Formula & Symmetry & Method & Remark & Result \\
\hline
intermetallic Ni$_{5}$Cu$_{2}$ & Immm, #71 & DFT (r2SCAN) & - & total spin moment 3.17 μB per formula unit \\
ScNi2Ga & Fm-3m & r2SCAN+rVV10 & - & total magnetic moment per formula unit 0.00 μB \\
Ti$_{6}$Pb$_{2}$O (titanium lead oxide) & P$\bar{3}$m1, #164 & DFT (r2SCAN) & the magnetic order is undecided & total spin moment per formula unit 0.00 μB \\
Cu$_{5}$AlO$_{3}$S & P4mm, #99 & r2SCAN+rVV10 & - & magnetic moment 0.00 μB per formula unit \\
Cs2InCrI6 & Fm-3m & MVS & not the ground state & net moment 3.00 μB per formula unit \\
Na$_{3}$VSe$_{4}$ (sodium vanadium selenide) & I$\bar{4}$3m, #217 & DFT (r2SCAN) & - & magnetic moment 0.00 μB/formula unit \\
LiAuO$_{2}$ (lithium gold oxide) & C2/m, #12 & r2SCAN+rVV10 & - & net magnetic moment 0.00 μB/formula unit \\
ThPtSi (thorium platinum silicide) & P6$_{3}$/mmc, #194 & DFT (r2SCAN) & - & total magnetic moment per formula unit 0.00 μB \\
intermetallic Sc$_{3}$In & Fm$\bar{3}$m, #225 & DFT (PBE) & - & magnetic moment per formula unit 1.41 μB \\
fluorite-type AuGa$_{2}$ & - & DFT (r2SCAN) & - & magnetic moment 0.00 μB/formula unit \\
Fe$_{4}$Co$_{4}$SiGe$_{3}$ & P$\bar{1}$, #2 & DFT (PBEsol) & another spin order may be lower & magnetic moment 9.89 μB per formula unit \\
cotunnite-type PbBr$_{2}$ & - & rev-vdW-DF2 & - & net moment 0.00 μB per formula unit \\